Computed values

| Formula | Space group | System | Method | Result |
|---|---|---|---|---|
| monoclinic Ti3Mn5Al | C2/m, No. 12 | double counting: fixed, bands: r2scan, kelvin: 600 | r²SCAN+DMFT at 600 K with a fixed double counting | minimum of the magnetic-ion character at the VBM and at the CBM (DMFT, 0 if gapless or if the gap is set by a wide band) 0.00 %; electronic heat capacity coefficient by DMFT 29.7 mJ/(mol K²) |
| rhombohedral TiVN2 | R-3m, No. 166 | 2 + 2 superlattice | PBEsol+DMFT | electronic specific heat coefficient C_el/T 10.124 mJ/(mol K²) |
| tetragonal Mg2Pd2Bi | P4/mbm, No. 127 | - | r²SCAN | energy above the convex hull 107 meV atom⁻¹; E_coh per atom 3.26 eV atom⁻¹; total DOS at the Fermi energy 0.37 per eV per atom; γ_bare 4.30 mJ/(mol K²); crystal density 8.31 g/cm³; heat of formation with spin-orbit effects included -0.453 eV atom⁻¹ |
| trigonal VMoSi4C6 | P3m1, No. 156 | - | PBEsol+DMFT | electronic specific heat coefficient C_el/T 11.58 mJ/(mol K²) |
| monoclinic LaRuH5 | P21/m, No. 11 | - | r²SCAN | energy above the convex hull 0.0 meV atom⁻¹; E_coh per atom 3.63 eV atom⁻¹; total DOS at the Fermi energy 0.17 per eV per atom; γ_bare 2.87 mJ/(mol K²); crystal density 6.14 g/cm³ |
| rhombohedral WRu4NiAl2 | R-3m, No. 166 | +2.4% biaxial strain in the (10-10) plane | PBEsol+DMFT | electronic specific heat coefficient C_el/T 17.200 mJ/(mol K²) |
| hexagonal Sr2PtSi3 | P6/mmm, No. 191 | - | r²SCAN | energy above the convex hull 0.0 meV atom⁻¹; E_coh per atom 4.70 eV atom⁻¹; total DOS at the Fermi energy 0.41 per eV per atom; γ_bare 5.76 mJ/(mol K²); crystal density 5.47 g/cm³; heat of formation with spin-orbit effects included -0.811 eV atom⁻¹ |
| monoclinic SiPN3 | P21, No. 4 | - | r²SCAN | 50 K vibrational entropy 1.0 J/(mol K); 100 K vibrational entropy 6.0 J/(mol K); 200 K vibrational entropy 25.5 J/(mol K); 298 K vibrational entropy 47.5 J/(mol K); 600 K vibrational entropy 106.5 J/(mol K); 1000 K vibrational entropy 162.0 J/(mol K) |